Calculated properties

Calculations on CaMgMo6S8 in P1 with r2SCAN meta-GGA yield a total magnetic moment of 0.00 μB per formula unit.
With r2SCAN meta-GGA, we obtain for the Zr-V-Mn compound Zr2V3Mn in R-3m, #166 a magnetic moment of 1.71 μB per formula unit.
With r2SCAN meta-GGA, we obtain for DySnO in P4/nmm (remark: not the ground state) a net magnetic moment of 4.93 μB/formula unit.
Calculations on orthorhombic ZnCu2SiSe4 with r2SCAN meta-GGA yield a total magnetic moment of 0.00 μB per formula unit.
With DFT (PBE), we obtain for Nd2TiAlO6 (neodymium titanium aluminum oxide) in P4/mmm, #123 (remark: not the ground state) a total magnetic moment of 6.84 μB/formula unit.
Calculations on Ti17O47 (titanium oxide) in P2/m, #10 with MS-B86bl (remark: another spin order may be lower) yield a total magnetic moment of 26.00 μB per formula unit.
With r2SCAN meta-GGA, we obtain for the Fe-Co-Al compound Fe4CoAl in P3m1, #156 a net moment per formula unit of 12.01 μB.
Calculations on Nb2O2BrF5 in P1 with r2SCAN+rVV10 yield a total spin moment of 0.00 μB per formula unit.